At the PET-MAD-S 1.6 (machine-learned potential) level, InGaP₂ (P3m1, no. 156) shows a unit cell volume of 91.80 Å³, a number of formula units Z of 1 and a volume per atom of 22.95 Å³.
According to r2SCAN, Nb₃P (I4̄, no. 82) has a unit cell volume of 527.4 Å³ and a number of atoms in the cell of 32.
According to rVV10, NiAs-type SnCu (P6₃/mmc, no. 194) has a cell volume V of 79.46 Å³ and a number of formula units Z of 2.
At the r2SCAN level, HfTi₂Ni₂Pd₂As₄ (Pm, no. 6) shows a volume of the unit cell of 175.2 Å³ and a number of formula units Z of 1.
According to HSE06, monoclinic double perovskite Sr₂HoTaO₆ has a unit cell volume of 279.2 Å³ and a number of formula units Z of 2.
At the vdW-DF3-opt2 level, KTa2RuTe3 (Pm) shows a cell volume of 371.4 Å³ and a number of atoms in the cell of 14.
At the r2SCAN+rVV10 level, TiNbRh₂Cu (Ama2, no. 40) shows a cell volume (40 atoms) of 616.4 Å³.
According to PET-OMat-S (machine-learned potential), alpha-zirconium (P6₃/mmc, no. 194) has a conventional cell volume of 46.79 Å³ and a number of atoms in the cell of 2.
At the LDA level, Ti2TaC2N (P-3m1) shows a conventional cell volume (6 atoms) of 59.11 Å³.
At the SevenNet-0 (machine-learned potential) level, AuCu3-type MgPd₃ shows a unit-cell volume of 62.95 Å³ and a number of atoms in the cell of 4.
At the r2SCAN+rVV10 level, BaTiN₂ (P4/nmm, no. 129) shows a unit cell volume (Z = 2) of 126.2 Å³.
According to r2SCAN+rVV10, K2BrCl5 (P-1) has a conventional cell volume of 673.7 Å³, a number of formula units Z of 3 and a volume per atom of 28.07 Å³.